First-principles data

Task: estimate the HISS result for the magnesium lead tin sulfide MgPb2SnS4 in P2/m, No. 10 (+2.4% uniaxial strain along [100]).
Answer: calculated minimum direct band gap 0.309 eV

Task: estimate the DFT-r2SCAN result for the strontium lanthanum niobium nitride Sr2LaNbN4 in Pmn21, No. 31.
Answer: per-atom electron population of the occupied N(2p) states 4.3 and centre of gravity of the occupied N 2p states with respect to the top of the valence band -1.51 eV

Q: What does DFT-r2SCAN give for the V-W-Ru compound V5WRu4 in P4/mmm, No. 123?
A: The average net Bader charge per V atom is 1.04 e, the average net Bader charge per W atom is -0.70 e and the average net Bader charge per Ru atom is -1.13 e.

Task: estimate the rVV10 result for VTe2 in P63mc (remark: without LO-TO splitting).
Answer: highest phonon wavenumber at q = 0 (without LO–TO splitting) 254 1/cm

Task: estimate the OFR2 result for ordered SrZn2Ge0.5Si1.5 in P-4m2, No. 115 (-1% biaxial strain in the (001) plane).
Answer: mean density of states in a window of roughly ±0.2 eV centred on E_F 0.186 states/eV per atom, energy difference ΔE with respect to the unstrained lattice 1.914 meV per atom and half-trace of the in-plane stress tensor (compression negative) -1.627 GPa

Task: estimate the DFT-r2SCAN result for monoclinic yttrium niobate.
Answer: electron polaron level below the CBM 1.59 eV and electron self-trapping energy 0.65 eV

Q: What does DFT-r2SCAN give for 193Ir Mössbauer spectroscopy of Mg-Hf-Ir-Pt compound MgHfIrPt in I-4m2, No. 119?
A: The Ir isomer shift relative to Ir metal is 0.69 mm/s.

Task: estimate the DFT-r2SCAN result for ordered Ti2Sn0.5Si0.5C in P-6m2, No. 187 (-0.5% uniaxial strain along [11-20]).
Answer: mean density of states in a window of roughly ±0.2 eV centred on E_F 0.395 states/eV per atom, energy difference ΔE with respect to the unstrained lattice 0.287 meV per atom and σ (uniaxial, tension positive) -1.289 GPa

Q: What does DFT-r2SCAN give for the Ni-Ir-Ga compound NiIr3Ga4 in I4/mmm, No. 139?
A: The mean Bader atomic volume of nickel is 11.7 Å3, the mean Bader atomic volume of iridium is 18.4 Å3 and the mean Bader atomic volume of gallium is 10.4 Å3.

Q: What does r2SCAN+rVV10 give for a (101)-oriented ordered SrSe0.25S0.75 surface in C2/m, No. 12 (Sr4SeS3 termination above Sr4SeS3)?
A: The surface energy is 0.6 J m⁻².

Q: What does DFT-r2SCAN give for the indium gallium tungsten oxide InGaWO6 in P-31c, No. 163 (at 300 K)?
A: The 3rd-order/2nd-order force ratio in percent for thermal displacements with classical statistics is 15, the percentage of the inverse lifetime of heat-carrying phonons due to four-phonon collisions is 4 and the wave-like tunneling share of κ_L in percent is 7.

Q: What does DFT-r2SCAN give for the chromium nickel boride Cr2NiB2 in Immm, No. 71?
A: The E(VB) − E(VB−1) in the spin channel of the valence-band maximum is 0.60 eV.

Q: What does r2SCAN+rVV10 give for the potassium cerium phosphide K3CeP2 in Ibam, No. 72?
A: The average net Bader charge per K atom is 0.75 e, the average net Bader charge per Ce atom is 1.49 e and the average net Bader charge per P atom is -1.87 e.

Q: What does r2SCAN+rVV10 give for Fm-3m Li2Se(111) on R-3c Ga2O3(0001)?
A: The work per unit area to separate the interface into two free surfaces is 1.38 J m⁻², the closest atomic contact across the interface is 1.89 Å and the dipole-induced potential shift at the interface is -1.06 eV.

Q: What does DFT-HSE06 give for the cesium silver indium chloride CsAgIn2Cl8 in R-3, No. 148?
A: The calculated minimum direct energy gap is 3.90 eV and the calculated band-gap energy (incl. SOC) is 3.84 eV.

Q: What does DFT-r2SCAN give for SrCaNiSi3 in P-62m?
A: The mean density of states in a window of roughly ±0.4 eV centred on E_F is 0.313 states/eV per atom and the excess enthalpy over a mechanical mixture of P-62m Ca2NiSi3 and P-62m Sr2NiSi3 is -18.78 meV per atom.

Task: estimate the DFT-r2SCAN result for the yttrium scandium nitride YScN2 in R-3m, No. 166.
Answer: volume 13 Å3/atom

Task: estimate the r2SCAN+rVV10 shifted to the HSE06 gap result for Cs2PtI2Br4 in I4/mmm, No. 139.
Answer: calculated energy difference ΔE (absorption onset minus band gap) 0.71 eV, direct absorption onset at α = 10 μm⁻¹ 2.47 eV, direct-transition absorption coefficient α(589 nm) 0.43 per μm and maximum theoretical PV efficiency for a 0.5-micrometer-thick absorber (direct absorption only) 12.7 %

Q: What does HSE06 with r2SCAN's spin-orbit shift give for a vertical PbO/TiNBr heterostructure of monolayers (remark: unreliable, as it has next to no gap)?
A: The calculated E_g(bottom layer) is 1.60 eV and the calculated E_g(top layer) is 3.56 eV.

Task: estimate the PBEsol+U result for Ba3CaIrO6 in R-3c.
Answer: optical permittivity ε_opt 5.93, phonon contribution to the static permittivity 10.4, refraction index 2.44, Δn 0.140, below-gap reflectance 0.175 and high-frequency polarizability α_∞ 25.7 Å³ per formula unit

Task: estimate the r2SCAN with HSE06's shift result for a-Se60Ge20P12In8 (remark: a learned potential made the glass).
Answer: RI at 1550 nm 2.640

Q: What does DFT-r2SCAN give for EuAl2S4 (europium thioaluminate) in Fddd, No. 70?
A: The D_calc is 3.46 g/cm3, the decomposition energy (negative if stable) is -81 meV per atom and the cohesive energy (E_coh) is 4.70 eV atom⁻¹.

Task: estimate the DFT-r2SCAN result for Ba4AgZn3 in Pmm2.
Answer: principal EFG component V_zz at the Ag site -6.09 ×10²¹ V/m² and η_Q(Ag) 0.38

Q: What does DFT (LDA) give for RbPBr6 in C2/m (on the lattice of RbPCl6)?
A: The mean density of states in a window of roughly ±0.2 eV centred on E_F is 0.153 states/eV per atom.